First-principles data

Formula & Symmetry & Theory & Result \\
\hline
WMoSe$_2$Te$_2$ & Pmn2$_1$, No. 31 & PET-OMat-S+D3(BJ) (machine-learned potential) & cell volume V (12 atoms) 275.7 Å³ \\
LaMg$_3$H$_8$ & Pm$\bar{3}$m, No. 221 & DFT-r2SCAN & cell volume V (12 atoms) 127.0 Å³ \\
AcAg$_2$BSe$_3$S & P1, No. 1 & DFT-HSE06 & volume of the conventional unit cell (Z = 1) 178.6 Å³ \\
NaNCO & Cm, No. 8 & DFT-PBE & unit cell volume (Z = 2) 118.9 Å³ \\